At the PBEsol level, Fe3NiSi4 (R3) shows a total magnetic moment of 1.98 μB/formula unit.
At the r2SCAN level, SmNiB3C (I-42m) (remark: 4f moments left out) shows a magnetic moment of 0.00 μB per formula unit.
At the r²SCAN+rVV10 level, ThTe (P63/mmc) shows a magnetic moment of 0.00 μB/formula unit.
At the PBEsol level, LaVZn2 (P4/mmm) (remark: not the ground state) shows a total magnetic moment per formula unit of 1.76 μB.
According to SCAN, HfCr2TiN2 (Pm) (remark: doubtful; another spin order may be lower) has a net magnetic moment per formula unit of 2.17 μB.
At the r2SCAN level, Zn2GaAsN4 (Pmn21) shows a net moment per formula unit of 0.00 μB.
According to r²SCAN+U, CuAlO2 (I-4m2) has a total spin moment of 0.00 μB/formula unit.
At the r2SCAN level, Nb6O (P-1) shows a magnetic moment of 0.00 μB per formula unit.
According to PBE+U, CsK3V2F12 (P-4m2) (remark: another spin order may be lower) has a magnetic moment of 2.00 μB/formula unit.
According to r2SCAN, Al8As7N (F-43m) has a total magnetic moment of 0.00 μB per formula unit.
At the r²SCAN+U level, SrFe5NbO11 (P63mc) shows a total spin moment per formula unit of 0.00 μB.
According to r2SCAN, BaSrRhPdB2N2 (P-4m2) has a magnetic moment per formula unit of 0.00 μB.